First-principles data

1. CaNb3O6 [Immm]: r2SCAN gain of the lowest order found, collinear or not, over the try's own 0.0 meV per magnetic atom, gain of a non-collinear order with the crystal held 0.0 meV per magnetic atom, gain of a non-collinear order over the lowest collinear one 0.0 meV per magnetic atom, gain of a non-coplanar order over the lowest flat or collinear one 0.0 meV per magnetic atom, lead of the lowest order, collinear or not, over parallel spins 9 meV per magnetic atom, magnetisation with spins free to turn 0.00 T